| compound | symmetry | theory | Fermi-level DOS projected onto Pa 6d orbitals (per eV per Pa atom) | Fermi-level DOS projected onto Pa 5f orbitals (per eV per Pa atom) | Fermi-level DOS projected onto Cu 3d orbitals (per eV per Cu atom) | Fermi-level DOS projected onto Al 3p orbitals (per eV per Al atom) |
|---|---|---|---|---|---|---|
| PaCu4Al2 | No. 139 | DFT-r2SCAN | 0.38 | 2.11 | 0.066 | 0.16 |